DFT results

Task: estimate the r2SCAN+rVV10 result for Bi1 Rb1 Rh2 Sb1 (#107).
Answer: mean net atomic charge of Rb from Bader analysis 0.74 e, mean net atomic charge of Rh from Bader analysis -0.44 e, mean net atomic charge of Bi from Bader analysis 0.06 e and mean net atomic charge of Sb from Bader analysis 0.08 e

Q: What does r²SCAN give for Ag18 Au1 Hg3 In6 (#176)?
A: The magnetic moment is 0.00 μB per atom.

Task: estimate the PBEsol+U result for Mg2 Ni1 O3 (#71) (-1.5% axial strain in the [100] direction).
Answer: magnetic moment 0.00 μB per atom

Q: What does r2SCAN with hybrid band edges give for amorphous Y0.8Al0.2O1.5 on GaN (remark: a learned potential made the glass)?
A: The valence band offset (VBO, hole barrier) is 1.09 eV.

Q: What does derived from AMSET without the carriers' screening of phonons (r2SCAN's bands fitted to HSE06's, with spin-orbit coupling), and from the phonons' Boltzmann equation (r2SCAN+rVV10) give for Cu1 Hf1 Ir2 Li1 Sn2 Zr1 (#160) (temperature: 300)?
A: The figure of merit zT at 600 K and optimal hole doping, with κ_l scaled from its 300 K value is 2.74.

Q: What does r²SCAN give for the B2 C2 Ca1 (103) surface (#140)?
A: The surface energy per unit area is 1.50 J/m².

Task: estimate the HSE06 result for Ca1 O2 Zn1 (#33).
Answer: ion-clamped dielectric constant 3.28, real part of the refractive index 1.81, birefringence Δn 0.025, below-bandgap Fresnel reflectance 0.083 and electronic contribution to the polarizability 5.83 Å³ per formula unit

Q: What does optB88-vdW give for Co1 Fe4 Mn1 Pt2 (#187) (1/1 superlattice) (remark: doubtful)?
A: The heat of formation is 0.05 eV per atom.

Q: What does r²SCAN give for C1 Ge7 (#8) (remark: without LO-TO splitting)?
A: The highest Γ-point phonon frequency is 549 cm⁻¹.

Task: estimate the r2SCAN+rVV10 result for CsNaLiBr3 (Cmcm).
Answer: electron effective mass along [100] 0.34 m_e, electron effective mass along the b axis 0.35 m_e and electron effective mass along c 0.37 m_e

Q: What does r2SCAN+rVV10 with HSE06 band edges give for the BaSiO3(001)/Bi2O2Se(112) interface?
A: The VBO (BaSiO3 relative to Bi2O2Se) is -2.21 eV and the CBO (BaSiO3 relative to Bi2O2Se) is 3.30 eV.

Q: What does r²SCAN give for C1 Cr1 Ga1 Nb1 (#164)?
A: The largest sphere-integrated spin magnetisation is 2.10 μ_B.

Q: What does r2SCAN+D4 give for cyanospinel K2Hg(CN)4?
A: The aggregate shear modulus is 2.44 GPa, the Young's modulus (isotropic average) is 6.99 GPa, the isotropic Poisson's ratio is 0.433, the elastic stiffness constant C11 is 22.4 GPa, the elastic stiffness constant C12 is 15.0 GPa and the elastic stiffness constant C13 is 15.0 GPa.

Q: What does WC give for the Ru4 Ti3 W1 (11-20) surface (#166) (10.8 Å thick)?
A: The calculated band gap is 0.00 eV.

Task: estimate the PET-OMat-S (machine-learned potential) result for an I-for-Te substitution in Cu1 Sc6 Te2 (#189) (substituted fraction x = 1/6).
Answer: substitutional energy 1.32 eV

Task: estimate the rVV10 result for S2 Se3 Te3 W4 (#6).
Answer: volume per atom 22.5 Å³/atom

Q: What does r2SCAN+SOC give for Cd1 P1 Sb1 Sn1 (#9) (remark: The undoped crystal's own electrons and holes change the coefficient by 10 μV/K or more up to 10¹⁸ per cm³ at 600 K and up to 10¹⁹ at 900 K, and the second set's often at heavier doping and lower temperature too. Those values, of which some even have their sign reversed, hang on the gap, and on giving electrons and holes the same relaxation time. r2SCAN usually makes a gap too narrow. HSE06 gives these bands a gap of 0.56 eV)?
A: The intrinsic conductivity normalised by the relaxation time τ at room temperature is 0.0051 ×10¹⁸ per Ω m s, the intrinsic conductivity normalised by the relaxation time τ at 600 K is 0.17 ×10¹⁸ per Ω m s and the intrinsic conductivity normalised by the relaxation time τ at 900 K is 0.69 ×10¹⁸ per Ω m s.

Task: estimate the r²SCAN result for Nb1 Ru4 Ti3 (#123).
Answer: crystallographic density D_x 9.023 g/cm3, avg. NN distance r_NN 2.666 angstrom, lattice parameter a 3.083 angstrom, cell parameter along the c axis 12.40 angstrom and mean Nb-site bond distance (CN = 8) 2.725 angstrom

Q: What does DD-RSH-CAM give for a S-on-Bi antisite in Bi3 In5 S12 (#12) (4i site at (0.32, 0, 0.77))?
A: The (-/+) CTL above the VBM is 1.40 eV and the (-/+) CTL below the CBM is 0.83 eV.

Task: estimate the r2SCAN+rVV10 result for C26H26Br2CuN6O2S2 (#2).
Answer: m*_DOS (electrons) 10 m_e, conduction-band effective DOS at room temperature 8e+20 cm^-3, spacing of the two lowest conduction bands in the spin channel of the CBM 1.44 eV, energy separation to the opposite-spin conduction band minimum 1.44 eV, hole effective mass m_p* 6.6 m_e and DOS effective mass m*_DOS (holes) 5.8 m_e

Task: estimate the r²SCAN result for monoclinic NaSbS2 (#15).
Answer: K_0 26 GPa

Task: estimate the r2SCAN+U result for Co2 O6 Pb1 Sb1 (#146).
Answer: magnetic moment 0.00 μB per atom

Q: What does r2SCAN with HSE06 band edges give for Cl on O's site in MoO3 (P63/m) (site 6h at 0.01 0.28 0.25, in equilibrium with the phases into which the crystal would decompose) (remark: further charges may be stable)?
A: The formation energy with the Fermi level at midgap is 1.58 eV.

Task: estimate the r²SCAN result for Fe4 Ni1 Pt1 (#47).
Answer: volume per atom 12.5 Å³/atom

Q: What does r2SCAN+U give for Ca1 Mn1 O3 (#140)?
A: The mean net atomic charge of Ca from Bader analysis is 1.61 e, the mean net atomic charge of Mn from Bader analysis is 2.03 e and the mean net atomic charge of O from Bader analysis is -1.21 e.

Task: estimate the r2SCAN+rVV10 result for Al1 Co2 Ge2 (#156).
Answer: volume per atom 13.0 Å³/atom

Q: What does r²SCAN give for Ac2 Ir1 K2 O7 (#167)?
A: The hull distance is 0.0 meV per atom, the cohesive energy E_c is 5.31 eV per atom, the crystallographic density D_x is 7.30 g/cm3 and the SOC-corrected formation energy is -2.331 eV per atom.

Q: What does r2SCAN with HSE06 band edges give for the AuSn–BeTe(110) interface (remark: this method failed its lab check)?
A: The electron barrier height is 1.82 eV and the hole barrier height is 0.59 eV.

Q: What does r2SCAN+rVV10 give for Au1 P1 Sr2 (#11) (temp. 600 K)?
A: The cubic anharmonic force as a percentage of the harmonic force at classical thermal displacements is 27, the % of heat-carrying phonon scattering from 4ph processes is 14 and the percentage of lattice thermal conductivity from wave-like tunnelling is 15.

Q: What does r²SCAN give for N1 Sc1 Zn1 Zr2 (#123)?
A: The D(E_F) is 0.44 per eV per atom.

Q: What does MS-PBEl give for CaRh3GaGe (P-6m2)?
A: The volume per atom is 17.1 Å³/atom.

Q: What does PET-OMat-S (machine-learned potential) give for HfMoGa (I4mm)?
A: The volume per atom is 17.4 Å³/atom.